formula	symmetry	case	theory	remark	result
Na2(NH3)8P3H3	P21/m	-	HSE06 hybrid DFT	-	calculated band gap 3.36 eV
La2RhBr2	P-3m1	-	r2SCAN+D4	-	cell volume per atom 31.4 Å³/atom
lithiotantite (LiO8Ta3)	-	-	DFT (PBEsol)	-	static relative permittivity 28.6
zinc-blende gallium(III) arsenide	-	for T = 600 K	r2SCAN meta-GGA	-	frequency below which phonons contribute 50% of κL 62 1/cm; frequency below which phonons contribute 90% of κL 136 1/cm
BrClI2Ti2	Pmn21, no. 31	-	r2SCAN+U+rVV10	-	Br-site Vzz 2.27 ×10²¹ V/m²; electric field gradient asymmetry η at the bromine nucleus 0.86; magnitude of e²qQ/h at the Br site 16.9 MHz; highest zero-field quadrupole resonance frequency of the Br nuclei 9.47 MHz; Cl-site Vzz -2.91 ×10²¹ V/m²; electric field gradient asymmetry η at the chlorine nucleus 0.53
AsBaFeO	P4/nmm, no. 129	-	r2SCAN meta-GGA	-	ωp 1.79 eV; RMS Fermi velocity 1.89 ×10⁵ m/s; electrical resistivity times electron MFP 35.4 ×10⁻¹⁶ Ω m²; minimum plasma frequency 0.16 eV; maximum plasma frequency 2.19 eV; ρλ product along the best axis 23.7 ×10⁻¹⁶ Ω m²
HgPdS2	C2/c, no. 15	-	r2SCAN+rVV10	-	mean Bader charge on mercury atoms 0.53 e; mean Bader charge on palladium atoms 0.34 e; mean Bader charge on sulfur atoms -0.44 e
BiCo2GaS6	P21/m, no. 11	-	r2SCAN shifted to the HSE06 gap	-	long-wavelength refractive index 3.38; optical dielectric constant 11.5; index of refraction at 589 nm 4.48; zero-frequency electronic birefringence Δn(0) 0.260; Δn at 589 nm 0.902; direct-transition absorption onset at α = 1 × 10⁴ cm⁻¹ 1.68 eV
rubidium chlorate (RbClO3)	R3m, no. 160	-	r2SCAN meta-GGA	-	Rb-site Vzz 2.15 ×10²¹ V/m²; electric field gradient asymmetry η at the rubidium nucleus 0.00; magnitude of e²qQ/h at the Rb site 6.93 MHz; highest zero-field quadrupole resonance frequency of the Rb nuclei 3.47 MHz; Cl-site Vzz -28.9 ×10²¹ V/m²; electric field gradient asymmetry η at the chlorine nucleus 0.00
Fe3Ge2Zr	P6/mmm, no. 191	-	r2SCAN meta-GGA	-	E_AFM − EFM at the same geometry -105.9 meV per magnetic atom; change in E_AFM − EFM per 1% volume expansion 1.45 meV per magnetic atom; volume expansion with ferromagnetically aligned spins relative to antiferromagnetically aligned spins 0.54 %; FM/AFM ratio of local magnetic moment magnitudes 1.02
Br2I4Rb2Tc	I4/mmm, no. 139	-	r2SCAN+rVV10	-	calculated band gap 1.15 eV
SbSc3Se2	C2/c, no. 15	(131) facet	r2SCAN meta-GGA	-	workfunction 3.38 eV
L21 Fe2GaV	-	-	PET-OMAD-S (machine-learned potential)	-	cell volume per atom 11.2 Å³/atom
HfPtAl	P-62c	neutral Al vacancy, 36-atom cell	r2SCAN meta-GGA	-	electronic density of states near the Fermi level (within about 0.4 eV) 0.430 states/eV per atom
GeIrV	F-43m, no. 216	(100) facet, outermost layer half a layer of Ir, subsurface VGe, from the bulk band edges	r2SCAN meta-GGA	-	conduction band minimum below the vacuum level 4.19 eV
Br6Cs2KV	Fm-3m, no. 225	at the lattice parameters of Cs2KVCl6	DFT-LDA	-	spin polarisation in the vicinity of the Fermi level 100 %; maximum site-projected spin moment 1.756 μ_B
Ag2GaAlTe4	I-4	-	r2SCAN+rVV10	-	elastic stiffness constant C11 65.7 GPa; elastic stiffness constant C12 41.5 GPa; elastic stiffness constant C13 42.8 GPa; elastic stiffness constant C33 60.7 GPa; elastic stiffness constant C44 23.4 GPa; elastic stiffness constant C66 24.0 GPa
I2Sn3Te2	C2/m, no. 12	-	AM05	-	calculated band gap 0.62 eV
amorphous Sb32Se68	-	-	r2SCAN+rVV10	-	harmonic heat capacity at 100 K 0.206 J/g·K; harmonic heat capacity at 150 K 0.236 J/g·K; harmonic heat capacity at 200 K 0.249 J/g·K; harmonic heat capacity at 250 K 0.256 J/g·K; harmonic heat capacity at 300 K 0.260 J/g·K; harmonic heat capacity at 400 K 0.264 J/g·K
CaGd4I20Ru4Y11	P1, no. 1	-	r2SCAN meta-GGA	-	crystal density 5.40 g cm⁻³; E_coh per atom 4.10 eV per atom
Ni2Sr5	C2/c, no. 15	-	r2SCAN meta-GGA	-	partial DOS of Sr 4d states at EF per eV and Sr atom 0.52; partial DOS of Ni 3d states at EF per eV and Ni atom 0.26
NdZnSbO	P4/nmm	-	r2SCAN meta-GGA	-	shear modulus of elasticity 29.0 GPa; elastic modulus (E) 76.4 GPa; Poisson's ratio (μ) 0.32; crystal density 6.93 g cm⁻³; bulk modulus B 68.0 GPa; elastic anisotropy index Aᵁ 1.6
Cu3Mo13	Amm2, no. 38	-	r2SCAN+SOC	-	electronic density of states near the Fermi level (within about 0.4 eV) 0.767 states/eV per atom
Mg4RhZn	P4/mmm, no. 123	-	r2SCAN meta-GGA	doubtful	ħω_p (directional average) 5.703 eV; unscreened plasma frequency along c 5.575 eV